r2SCAN predicts that Zn₂SnSiAs₄ (space group I-4, No. 82) has a crystallographic density D_x of 5.14 g/cm³, a decomposition energy (negative if stable) of 7 meV/atom and a cohesive energy per atom of 3.06 eV/atom.